r²SCAN gives Ni4GeSi (space group No. 187) a volume of the unit cell of 66.55 Å³ and a number of formula units Z of 1.

PET-OMat-S (machine-learned potential) gives Hf4TeSe3 (space group C2) a unit cell volume (16 atoms) of 329.3 Å³.

r²SCAN+rVV10 gives TlRe3S4Cl2 (space group P-1) a cell volume V (40 atoms) of 897.6 Å³.

r²SCAN predicts that Y16RuW7O48 (space group No. 1) has a cell volume V of 933.8 Å³, a number of atoms in the cell of 72 and a volume per atom of 12.97 Å³.

vdW-DF2 gives BaSrCa2S4 (space group Cmmm) a unit cell volume (16 atoms) of 454.4 Å³.

r²SCAN predicts that Sc2Mo3Si4 (space group No. 62) has a unit cell volume (Z = 4) of 559.4 Å³.

MS2 predicts that Hf3Pd5 (space group No. 123) has a cell volume V of 134.3 Å³, a number of formula units Z of 1 and a volume per atom of 16.79 Å³.

PBEsol gives M'-type DyTaO4 (remark: not the ground state) a volume of the unit cell (12 atoms) of 145.9 Å³.

MACE-MPA-0 (machine-learned potential) gives Ni8Ge3Si (space group P-6m2) a cell volume of 140.0 Å³ and a number of atoms in the cell of 12.

MACE-MPA-0 (machine-learned potential) predicts that Ni3Zn2Al (space group No. 123) has a unit cell volume of 72.69 Å³ and a number of formula units Z of 1.

rev-vdW-DF2 gives MoCrTe4 (space group P-6m2) a cell volume V (6 atoms) of 152.4 Å³.

MACE-MPA-0 (machine-learned potential) predicts that Sn2GeSiO8 (space group No. 82) has a volume of the conventional unit cell of 249.8 Å³, a number of formula units Z of 2 and a volume per atom of 10.41 Å³.